First-principles data

Hf2CrRh in P4/mmm by DFT-r2SCAN => magnetization M 0.27 μB/atom
SnMnF₄ in Cmc2₁ by r2SCAN+U => magnetization M 0.00 μB/atom